| compound | space group | functional | result |
|---|---|---|---|
| monoclinic KVWO6 | Cc | r²SCAN | cell volume V 537.1 Å³; number of formula units Z 4 |
| tetragonal NdNi2Sb2 | P4/nmm | r²SCAN | volume of the unit cell (10 atoms) 197.6 Å³; volume per atom 19.76 Å³ |
| tetragonal NbO(AsO4) | P4/n | HSE | volume of the conventional unit cell 180.7 Å³; number of formula units Z 2 |
| orthorhombic Pt6CoAl2 | Fmmm | EAM (force field) | cell volume V (Z = 4) 525.9 Å³ |
| LaRu2Ge2 | I4/mmm | r²SCAN | cell volume V (Z = 2) 188.2 Å³ |
| Nb6IrAu | Pm-3 | HSE | cell volume 137.4 Å³; number of formula units Z 1; volume per atom 17.17 Å³ |
| tetragonal LaRu2Zn2C | P4/mmm | PET-OMat-S (machine-learned potential) | cell volume (Z = 1) 96.41 Å³; volume per atom 16.07 Å³ |
| tetragonal Li2CdGeSe4 | I-42m | r²SCAN+rVV10 | volume of the conventional unit cell 385.3 Å³; number of atoms in the cell 16; volume per atom 24.08 Å³ |
| trigonal CaTlO6I | P312 | rSCAN | volume of the unit cell (Z = 1) 126.5 Å³ |
| rhombohedral NaRa3RuO6 | R-3c | r²SCAN | unit cell volume (hexagonal axes) 1131 Å³; number of atoms in the cell 66 |
| rhombohedral LiAgH2 | R-3m | PET-MAD-S 1.6 (machine-learned potential) | unit cell volume (hexagonal axes) 113.5 Å³; number of formula units Z 3 |
| tetragonal Cs2Ca2AsSb | P4mm | PET-OMat-S (machine-learned potential) | cell volume V 246.4 Å³; number of formula units Z 1 |
| orthorhombic Ti2Mo3Si3 | Cmcm | r²SCAN+rVV10 | cell volume 471.4 Å³; number of formula units Z 4 |
| orthorhombic CsRbCu2O2 | Amm2 | r²SCAN+rVV10 | cell volume V 289.7 Å³; number of formula units Z 2; volume per atom 24.14 Å³ |
| tetragonal ordered Rb2S0.5Se0.5 | P4/mmm | DFT-LDA | unit cell volume (6 atoms) 224.4 Å³ |
| hexagonal Li3Fe6Ge4 | P6/mmm | r²SCAN | unit cell volume 181.9 Å³; number of atoms in the cell 13; volume per atom 13.99 Å³ |
| CoSb2 | Pnnm | GGA-PBE | unit cell volume 125.9 Å³; number of atoms in the cell 6; volume per atom 20.99 Å³ |
| cubic BaTiO3 | Pm-3m | PET-OMat-S (machine-learned potential) | unit cell volume (Z = 1) 65.62 Å³ |
| tetragonal BaGaGeBi | I4/mmm | GGA-PBE | cell volume V 478.6 Å³; number of atoms in the cell 16 |
| monoclinic KSb5S8 | Pc | MS2 | unit cell volume 1472 Å³; number of atoms in the cell 56 |
| orthorhombic TaNb2N3 | Amm2 | r²SCAN | conventional cell volume (12 atoms) 130.0 Å³ |
| orthorhombic Ta3N5 | Cmcm | GGA-PBEsol | volume of the unit cell (32 atoms) 406.1 Å³ |
| trigonal ordered Al0.5Ga0.5N | P3m1 | MACE-MPA-0 (machine-learned potential) | volume of the conventional unit cell 44.81 Å³; number of atoms in the cell 4 |
| SrSn2SbAs | C2/m | PET-OMAD-S (machine-learned potential) | unit cell volume (20 atoms) 586.8 Å³; volume per atom 29.34 Å³ |
| PtSn2 | I4/mcm | HSEsol+SOC | unit cell volume (Z = 4) 242.9 Å³ |
| Heusler Co2TiAl | Fm-3m | r²SCAN | unit cell volume (16 atoms) 197.3 Å³ |
| full-Heusler YPd2Sb | - | mBEEF | volume of the conventional unit cell (16 atoms) 306.8 Å³ |
| monoclinic Cd2Zn3Te2Se3 | Cm | GGA-PBEsol | unit-cell volume 537.7 Å³; number of formula units Z 2; volume per atom 26.89 Å³ |
| tetragonal CaCo2SiGa | I4mm | MACE-MPA-0 (machine-learned potential) | unit cell volume 159.1 Å³; number of formula units Z 2 |
| NbWMo2 | F-43m | mBEEF | unit cell volume (Z = 4) 253.4 Å³ |
| monoclinic Rb3Ce2SnS6 | C2/m | r²SCAN+rVV10 | volume of the unit cell (Z = 2) 690.0 Å³ |
| tetragonal ZrNb3C2N2 | P4/mmm | PET-OMat-S (machine-learned potential) | volume of the unit cell (8 atoms) 92.54 Å³ |